First-principles data

formula & symmetry & system & theory & remark & mean electron effective mass [electron masses] \\
\hline
Co2FePaO6 & R3 & - & r²SCAN+U & - & 11.00 \\
Ba2AgCuS2F2 & P-4m2 & - & r2SCAN meta-GGA & - & 0.43 \\
C7H4F2Se & P21/m & at 1 GPa & r²SCAN+D3(BJ) & doubtful: the cell isn't fully relaxed & 1.24 \\
LaAgSSe & R-3m & - & HSE06 hybrid DFT & - & 0.43 \\
SrCd(SeO3)2 & P21/c & - & r2SCAN meta-GGA & - & 2.60 \\
C5H11O6P & P-1 & - & r²SCAN+rVV10 & - & 1.30 \\
CuPtCl4 & C2/c & - & r²SCAN+rVV10 & - & 8.20 \\
CO2 & Pbcn & at 3 GPa & DFT-LDA & - & 1.01 \\
RbSrScCl6 & P-31c & - & r²SCAN+rVV10 & - & 42.00 \\
Pt2SnSe6 & C2/m & - & r²SCAN+rVV10 & - & 0.48 \\
Sr4PbS5 & I4/m & - & mBEEF & doubtful & 0.30 \\
AmPO4 & P21/c & - & r2SCAN meta-GGA & - & 20.00 \\